| Formula | Space group | Theory | Lowest optical phonon at the zone centre (negative if imaginary) [cm⁻¹] |
|---|---|---|---|
| scandium gallium nitride ScGaN2 | Cm | HSE06 | 137.1 |